- YbCo5P3 (Pnma): DFT (r2SCAN) mean Bader charge (Yb) 1.47 e, mean Bader charge (Co) 0.12 e, mean Bader charge (P) -0.68 e
- Ba3GaSn2O9 (P-3m1): DFT (r2SCAN) mean Bader charge (Ba) 1.58 e, mean Bader charge (Ga) 2.03 e, mean Bader charge (Sn) 2.57 e, mean Bader charge (O) -1.32 e
- TaNb4Rh5 (P4/mmm): DFT (r2SCAN) mean Bader charge (Ta) 1.10 e, mean Bader charge (Nb) 1.03 e, mean Bader charge (Rh) -1.04 e
- Hf6TiIn (P4/mmm): DFT (r2SCAN) mean Bader charge (Hf) 0.11 e, mean Bader charge (Ti) 0.64 e, mean Bader charge (In) -1.33 e
- La2Ni2Sn3 (Cmcm): DFT (r2SCAN) mean Bader charge (La) 1.38 e, mean Bader charge (Ni) -0.40 e, mean Bader charge (Sn) -0.65 e
- Rb3TlPu2Te6 (C2/m): r2SCAN+rVV10 mean Bader charge (Rb) 0.78 e, mean Bader charge (Tl) 0.44 e, mean Bader charge (Pu) 1.64 e, mean Bader charge (Te) -1.01 e
- AuInSe2 (C2): r2SCAN+rVV10 mean Bader charge (Au) 0.01 e, mean Bader charge (In) 1.11 e, mean Bader charge (Se) -0.56 e
- gruzdevite (Cu6Hg3Sb4S12): DFT (r2SCAN) mean Bader charge (Cu) 0.55 e, mean Bader charge (Hg) 0.55 e, mean Bader charge (Sb) 1.04 e, mean Bader charge (S) -0.76 e
- NpH3F9 (Cc): r2SCAN+rVV10 mean Bader charge (Np) 3.20 e, mean Bader charge (H) 0.76 e, mean Bader charge (F) -0.61 e
- Li3Ca2RuO6 (C2/m): DFT (r2SCAN) mean Bader charge (Li) 0.90 e, mean Bader charge (Ca) 1.54 e, mean Bader charge (Ru) 2.03 e, mean Bader charge (O) -1.30 e
- WMnAl2 (P4mm): DFT (r2SCAN) mean Bader charge (W) -1.29 e, mean Bader charge (Mn) -1.13 e, mean Bader charge (Al) 1.21 e
- K6TiF12 (R-3): DFT (r2SCAN) mean Bader charge (K) 0.90 e, mean Bader charge (Ti) 2.55 e, mean Bader charge (F) -0.66 e